Calculated properties

Cs2TlYbF6 (space group Fm-3m, cubic)
functional: r2SCAN shifted to the HSE06 gap
direct absorption edge (α = 10 μm⁻¹): 5.34 eV
α at 589 nm (direct transitions only): 0.00 per μm
ideal PCE at 0.5 μm absorber thickness (direct transitions only): 0.0 %

Fr2LiMoF6 (space group Fm-3m, cubic)
functional: r2SCAN+U shifted to the HSE06 gap
direct absorption edge (α = 10 μm⁻¹): 7.82 eV
α at 589 nm (direct transitions only): 0.00 per μm
ideal PCE at 0.5 μm absorber thickness (direct transitions only): 0.0 %

FrCaBr3 (space group Pm-3m, cubic)
functional: r2SCAN+rVV10 shifted to the HSE06 gap
direct absorption edge (α = 10 μm⁻¹): 6.19 eV
α at 589 nm (direct transitions only): 0.00 per μm
ideal PCE at 0.5 μm absorber thickness (direct transitions only): 0.0 %

Ra2FeSbO6 (space group Fm-3m)
functional: r2SCAN+U shifted to the HSE06 gap
direct absorption edge (α = 10 μm⁻¹): 3.60 eV
α at 589 nm (direct transitions only): 0.00 per μm
ideal PCE at 0.5 μm absorber thickness (direct transitions only): 1.5 %

Sr2ZnRhO5 (space group Cmc2_1, orthorhombic)
functional: r2SCAN shifted to the HSE06 gap
direct absorption edge (α = 10 μm⁻¹): 1.56 eV
ideal PCE at 0.5 μm absorber thickness (direct transitions only): 28.0 %

CsKAgP (space group P2_1/m, monoclinic)
functional: r2SCAN+rVV10 shifted to the HSE06 gap
direct absorption edge (α = 10 μm⁻¹): 2.47 eV
ideal PCE at 0.5 μm absorber thickness (direct transitions only): 22.9 %

FrLiMoO4 (space group F-43m, cubic)
functional: r2SCAN+U shifted to the HSE06 gap
direct absorption edge (α = 10 μm⁻¹): 6.01 eV
α at 589 nm (direct transitions only): 0.00 per μm
ideal PCE at 0.5 μm absorber thickness (direct transitions only): 0.0 %

(NH4)2PtCl6 (space group Fm-3m, cubic)
functional: r2SCAN+rVV10 shifted to the HSE06 gap
direct absorption edge (α = 10 μm⁻¹): 3.96 eV
α at 589 nm (direct transitions only): 0.00 per μm
ideal PCE at 0.5 μm absorber thickness (direct transitions only): 1.4 %

Pb2HoAl3O8 (space group Pn-3m, cubic)
functional: r2SCAN shifted to the HSE06 gap
direct absorption edge (α = 10 μm⁻¹): 5.07 eV
α at 589 nm (direct transitions only): 0.00 per μm
ideal PCE at 0.5 μm absorber thickness (direct transitions only): 0.0 %

Cs4SrCa3Br12 (space group Im-3m, cubic)
functional: r2SCAN+rVV10 shifted to the HSE06 gap
direct absorption edge (α = 10 μm⁻¹): 6.31 eV
α at 589 nm (direct transitions only): 0.00 per μm
ideal PCE at 0.5 μm absorber thickness (direct transitions only): 0.0 %